Calculated properties

magnesium tungsten oxide (Mg3WO6) [No. 14]; r²SCAN; elastic constant C11: 259 GPa; elastic constant C12: 99.5 GPa; elastic constant C13: 87.8 GPa; elastic constant C22: 348 GPa; elastic constant C23: 103 GPa; elastic constant C33: 233 GPa
platinum sulfide (PtS2) [No. 166], F_{S} defect; r²SCAN+rVV10 with HSE06 band edges; no-phonon line energy for hole trapping by the defect in charge state 0: 1.00 eV; E_rel (h⁺ capture at q = 0): 0.12 eV; average phonon energy ⟨ħω⟩ for hole trapping at a defect of charge 0: 34 meV; lower bound on the HR factor for hole capture at charge 0: 3.6; classical barrier for nonradiative hole capture in charge state 0: 1.55 eV; peak emission energy Eem for hole capture at charge 0 (if radiative): 0.88 eV
Cs2Cu2SSe [Amm2], (010) surface, 10.7 Å film; HSE; calculated min. direct gap: 1.935 eV
cobalt silver phosphide (Co6AgP4) [No. 187]; r²SCAN; elastic constant C11: 367 GPa; elastic constant C12: 142 GPa; elastic constant C13: 157 GPa; elastic constant C33: 330 GPa; elastic constant C44: 101 GPa
hexagonal La2O3 [No. 164], p-type conduction; r²SCAN+SOC; highest power factor normalised by the relaxation time at room temperature: 33 ×10¹⁰ W/(m K² s); highest power factor normalised by the relaxation time at 600 K: 49 ×10¹⁰ W/(m K² s); highest power factor normalised by the relaxation time at 900 K: 53 ×10¹⁰ W/(m K² s)
K2Cd(SeO4)2·2H2O [P-1]; r²SCAN; heat of formation: -1.24 eV/atom
Ba(O2)5 [No. 124]; GGA-PBEsol; ε(0): 12.9
NiAu5Ga4 [C2/m]; r²SCAN; reflectance at 450 nm: 60 %; reflectance at 550 nm: 63 %; reflectance at 633 nm: 67 %; reflectance at 650 nm: 68 %
Rb3Sb2Br9 [No. 164], (10-10) facet, terminated by RbBr over 2 Br and, on the other side, terminated by 2 Br over RbSbBr, 2 Br and RbSbBr; r²SCAN+rVV10; mean tensile surface stress averaged over in-plane directions: 0.1 N/m
SnGe3O8 [Immm]; r²SCAN with HSE06 band edges; p-type pinning level above the valence band edge: 1.00 eV; n-type doping limit below the CBM: -1.41 eV
RbI2Br [No. 8]; r²SCAN; r2SCAN Eg w/o SOC: 1.75 eV
intermetallic WCo [No. 123]; r²SCAN; heat of formation: 0.18 eV/atom